{"compound": "orthorhombic PdSi", "method": "r2SCAN", "least Grüneisen parameter of a zone-centre line above 50 cm⁻¹": 1.24, "highest zone-centre line's Grüneisen parameter": 1.42, "highest zone-centre line's slope with pressure [cm⁻¹ per GPa]": 3.32, "highest vibration at Γ, without the longitudinal shift [cm⁻¹]": 380, "highest Raman-active line's slope with pressure [cm⁻¹ per GPa]": 3.32, "bulk modulus under hydrostatic pressure [GPa]": 162}